First-principles data

* tetragonal Bi2 Cd1 O4 (space group I4/mmm): DFT (r2SCAN) magnetic moment per formula unit 0.00 μB
* rhombohedral Br1 H2 Sc1 (space group R-3m): DFT (r2SCAN) net magnetic moment 0.00 μB per formula unit
* tetragonal Na2 O5 Pb1 Si1 (space group P4/nmm): DFT (r2SCAN) magnetic moment per formula unit 0.00 μB
* Na3Ni2FeO6 (space group C2/m): r2SCAN+U net moment per formula unit 0.00 μB
* cubic Co2 Ge1 In1 (space group Fm-3m): DFT (PBE) net magnetic moment 1.36 μB per formula unit
* cubic Ba2 Ga1 O6 V1 (space group Fm-3m): PBE+U net moment 0.00 μB/formula unit
* monoclinic Cs1 F3 Fe1 (space group C2/m): r2SCAN+U total magnetic moment per formula unit 2.0 μB
* monoclinic Cl5 I2 Mo1 Zr1 (space group P2/c): r2SCAN+U net magnetic moment 0.00 μB per formula unit
* monoclinic O4 Sc1 Y1 (space group Cm): DFT (r2SCAN) net magnetic moment 0.00 μB/formula unit
* pyrochlore Lu<sub>2</sub>Ti<sub>2</sub>O<sub>7</sub>: DFT (r2SCAN) total magnetic moment 0.00 μB/formula unit
* Sm2Rh6BC (space group Fm-3m): hybrid DFT (HSE06) (remark: another spin order may be lower) total magnetic moment 9.42 μB per formula unit
* NbTe3 (space group Cmcm): r2SCAN+D4 magnetic moment per formula unit 0.00 μB
* Na2BiNbO6 (space group R3): SCAN magnetic moment 0.00 μB/formula unit
* triclinic Li3 Mn2 O14 P4 (space group P1): r2SCAN+U magnetic moment 9.00 μB per formula unit
* tetragonal C1 Fe2 La1 Zn2 (space group P4/mmm): r2SCAN+SOC (remark: another spin order may be lower) net moment 4.08 μB/formula unit
* monoclinic Ga2 O12 Ti3 V2 (space group C2/m): r2SCAN+U magnetic moment 0.00 μB per formula unit
* monoclinic Cr5 Rb1 S8 (space group C2/m): DFT (r2SCAN) (remark: other calculations of this phase find no net moment) magnetic moment 15.00 μB/formula unit
* KMn3O6 (space group P21/m): DFT (r2SCAN) total magnetic moment per formula unit 0.00 μB
* orthorhombic Mn1 Pt4 Zn3 (space group Pmmm): DFT (r2SCAN) (remark: another spin order may be lower) magnetic moment per formula unit 4.61 μB
* rhombohedral Mn1 Pd7 (space group R-3m): DFT (PBEsol) total spin moment per formula unit 0.00 μB
* tetragonal Co1 Cr3 Ir4 (space group I4/mmm): DFT (r2SCAN) net moment 0.00 μB per formula unit
* V2FeB2 (space group Immm): DFT (r2SCAN) total magnetic moment per formula unit 1.96 μB
* hexagonal Mo1 N3 Zr2 (space group P-62m): DFT (r2SCAN) total magnetic moment 0.00 μB per formula unit
* monoclinic Ga1 Li1 O8 W2 (space group P2/c): HSE06+D3 total magnetic moment 0.00 μB per formula unit
* KLiNb2O6 (space group P4mm): HSE06+D3 magnetic moment 0.00 μB/formula unit
* MnFeCo3Ni2Pd (space group P-1): hybrid DFT (HSE06) (remark: another spin order may be lower) magnetic moment per formula unit 14.94 μB
* tetragonal F4 Fr1 Mn1 (space group P4/n): r2SCAN+U total spin moment 4.00 μB per formula unit
* triclinic Ca2 Cu1 F2 O10 Te4 (space group P-1): r2SCAN+U magnetic moment 0.00 μB/formula unit
* cubic Ba2 O6 Ru1 Ti1 (space group Fm-3m): DFT (PBEsol) total spin moment 1.99 μB/formula unit
* tetragonal Na1 Nb1 O3 (space group P4mm): r2SCAN+U net magnetic moment per formula unit 0.00 μB
* orthorhombic Ag1 O4 Pd1 Pt1 (space group Imma): DFT (r2SCAN) magnetic moment 0.00 μB/formula unit
* Sn2Ge2O7 (space group P-1): r2SCAN+rVV10 net moment per formula unit 0.00 μB